Crystal, Space group, System, Method, Remark, Theoretical E_gap [eV], measured
SiF4, C2/c, on the lattice of GeF4, evGW0@PBEsol, -, 13.60, -
YAg5Cl8, "I-4, tetragonal", -, HSE, -, 3.31, -
cadmium germanium nitride, "Pna21, orthorhombic", -, evGW0, -, 2.41, -
SrGa2P2, "P63/mmc, hexagonal", lattice parameters set to SrAl2P2 values, optPBE-vdW, -, 0.26, -
Al6N5P, "P31m, trigonal", (0001)-plane biaxial strain: -2.4%, r²SCAN, -, 3.96, -
AgCo2NiF8(010), "Cmmm, orthorhombic", 10.2 Å thick, HSE, not the ground state, 0.00, -
Ta2SiH, "I4/mcm, tetragonal", -, r²SCAN, -, 0.00, -
NaLi3Ta4O12, "Im-3, cubic", -, HSE, -, 4.06, -
KLiZnP2O7, "Pmc21, orthorhombic", -, r²SCAN, -, 5.11, -
HfZr2Se6, "P-31c, trigonal", (0001)-plane biaxial strain: -1%, rev-vdW-DF2, doubtful: the gap is so narrow that the bands may be crossed or inverted, 0.09, -
YbPd2Si, "Pnma, orthorhombic", -, HSE, -, 0.00, -
MnGa2O4, C2/m, -, HSE, -, 3.06, -
tristrontium uranate, "P21/c, monoclinic", -, HSE, -, 4.13, -
Pt7Ni2, "P-31m, trigonal", at 2.5 GPa, HSEsol, -, 0.00, -
C10H8N2S2, "P21/c, monoclinic", -, PBEsol+D3(BJ), -, 2.85, -
double perovskite barium magnesium tungstate, "Fm-3m, cubic", -, r²SCAN0, -, 5.49, -
NaLiTiTeO6, "R3, rhombohedral", -, GW (G0W0@HSE06), -, 5.66, -
La2Rh3Zn, R-3m, -, HSE, -, 0.00, -
Hg7O3Cl2, Pbcm, -, HSE, -, 1.79, -
Co4Al5Si, "C2/m, monoclinic", -, HSE, -, 0.00, -
Na2NiPuO6, "P21/c, monoclinic", -, HSE, -, 1.33, -
indium metal, "I4/mmm, tetragonal", (100)-plane biaxial strain: +3%, GGA-PBEsol, -, 0.00, "unstrained In (I4/mmm): band gap = 0 eV (a metal, no gap)"
RbKBa2Ti2Nb2O12, "Pm, monoclinic", -, HSE, -, 3.82, -
strontium hexagallate, "P63mc, hexagonal", -, DD-r²SCANH with spin-orbit coupling, -, 5.20, -